crystal	space group	case	theory	remark	result
Ag$_8$Hf$_{16}$NiTe$_7$	No. 99	-	r2SCAN	-	density 10.87 g/cm³; energy above competing phases 64 meV/atom; cohesive energy 4.96 eV/atom; states at Fermi level 0.28 per eV per atom
CsRbO	R3m	-	SevenNet-l3i5 (machine-learned potential)	-	formation energy -1.0 eV/atom
monoclinic Rb2KInF6	-	-	r2SCAN	-	shear modulus 13.3 GPa; Young's modulus 35.7 GPa; Poisson ratio 0.34; density 3.88 g/cm³; hydrostatic bulk modulus 37.4 GPa; universal anisotropy index 0.77
O$_{66.67}$Si$_{33.33}$ glass	-	$\mathrm{Pt_{i}}$, mean across sites	HSE06	this method missed its lab check; a learned potential made the glass; HSE06 spreads holes too much in silica	vertical level above valence band (charge -1 to 0) 4.06 eV; vertical level below conduction band (charge -1 to 0) 3.43 eV
O$_6$OsSr$_2$Zn	No. 14	gap: HSE06, wavelength: 193, period: 100, width: 30, height: 150	Meep, on r2SCAN	-	wire-grid extinction ratio at 193 nm 27.4 dB; wire-grid transmittance at 193 nm 31 %
ordered In$_{0.75}$Al$_{0.25}$As$_{0.75}$Sb$_{0.25}$	No. 25	at p = 2 GPa	BEEF-vdW	-	volume 29 Å³/atom
GeLa$_2$Te	No. 166	-	HSE06	-	calculated band gap with spin-orbit coupling 0.00 eV
Ba$_2$InSe$_5$Y	No. 36	-	r2SCAN and r2SCAN+rVV10	signs depend on the cell's orientation	Pockels coefficient (r51) 2.51 pm/V; Pockels coefficient (r13) 2.46 pm/V; Pockels coefficient (r23) -1.21 pm/V; Pockels coefficient (r42) -1.09 pm/V; Pockels coefficient (r33) -0.27 pm/V
La2Ni5Ir5	Pmmm	-	r2SCAN	-	states at Fermi level with spin-orbit coupling 0.80 per eV per atom; cohesive energy with spin-orbit coupling 5.64 eV/atom
ordered Mg$_{0.5}$Cd$_{0.5}$GeAs$_2$	No. 82	-	r2SCAN+rVV10	-	elastic constant (C16) -1.0 GPa
AgIn$_2$Zn$_2$	No. 127	-	r2SCAN	-	mean Bader basin volume (Ag) 21.6 Å³; mean Bader basin volume (Zn) 16.2 Å³; mean Bader basin volume (In) 22.5 Å³
Pnma Ir3Si4(100) on P-3m1 SrMg2Bi2(10-11)	-	-	r2SCAN+rVV10	this method failed a lab check: work of separation	work of separation 1.26 J/m²